Formula  Symmetry  Case  Theory  Result
SrCaSn  F-43m, #216  -  r2SCAN  E_form -0.73 eV atom⁻¹
RbMgBi  P4/nmm, #129  -0.75% biaxial strain in the (110) plane  PET-OMat-S (machine-learned potential)  volume 36.8 Å^3/atom
Au2Ga2Sn  P63/mmc  (10-11) surface, ending in GaSn over Au and, on the other side, ending in Au over Ga  r2SCAN  mean E_surf 0.78 J/m^2; mean direction-averaged surface stress (tensile positive) 0.2 N/m
Pt(111)/In2O3(11−20) (corundum type) interface  -  -  r2SCAN+rVV10 with HSE06 band edges  n-type barrier height 0.16 eV